DFT results

| Crystal | Space group | Functional | Wavelength (dip in reflectance) [nm] | Reflectance (dip in reflectance) [%] |
|---|---|---|---|---|
| Co$_7$Ir | #225 | r²SCAN | 440 | 58 |
| BaIr2Zn2 | I4/mmm | r²SCAN | 460 | 52 |
| Hf$_3$Zr$_3$Sn$_2$ | #47 | r²SCAN | 580 | 45 |
| CeCo4B4-type LuRh$_4$B$_4$ | - | r²SCAN | 490 | 48 |
| Sc2MgAu2Zn2Al | P-4m2 | r²SCAN | 460 | 43 |
| LaMgAgIn | #216 | r²SCAN | 460 | 54 |
| La$_4$PSe$_3$ | #65 | r2SCAN+rVV10 | 620 | 8 |
| Y$_4$ON$_3$ | #221 | r²SCAN | 610 | 1 |
| CuSnOS | #129 | r2SCAN+rVV10 | 600 | 8 |
| LaInSn$_6$ | #123 | r²SCAN | 540 | 72 |
| PdPtAl$_2$ | #4 | r²SCAN | 520 | 42 |
| ZrTaNb$_3$ | #63 | r²SCAN | 540 | 46 |
| Sc$_6$P$_2$N | #14 | r²SCAN | 440 | 28 |
| NaLi$_5$Sn$_4$ | #160 | r²SCAN | 650 | 39 |
| Sc$_3$CoAl$_3$Si$_2$ | #189 | r²SCAN | 560 | 49 |
| HfCoNiSn | #216 | r²SCAN | 620 | 40 |
| Sc$_3$Ru$_3$GeSi$_2$ | #189 | r²SCAN | 550 | 46 |
| AcRhSiN | #129 | r²SCAN | 650 | 23 |
| LaAg$_2$SnGe | #107 | r²SCAN | 700 | 46 |
| Sr$_2$CuO$_4$ | #139 | r²SCAN | 550 | 31 |
| Ti3AlB4 | Pmmm | r²SCAN | 450 | 46 |
| Ti$_2$MoRh | #123 | r²SCAN | 420 | 51 |
| BaCa$_2$RhIn | #123 | r²SCAN | 390 | 35 |
| Sc$_3$Ru$_2$PdGa$_3$ | #189 | r²SCAN | 390 | 47 |
| SrRhSi | P4/nmm | r2SCAN+rVV10 | 420 | 30 |
| PtAlO$_2$ | #166 | r²SCAN | 560 | 28 |
| MgCo$_2$B$_6$ | #71 | r²SCAN | 400 | 28 |
| NiPtCuSn | F-43m | r²SCAN | 420 | 34 |
| Sc$_4$Te$_4$Se | #12 | r2SCAN+rVV10 | 440 | 30 |
| RhIrZnSn | F-43m | r²SCAN | 660 | 45 |
| MgRuIrSi | #216 | r²SCAN | 680 | 26 |
| CaCu$_2$Si$_2$ | #129 | r²SCAN | 460 | 38 |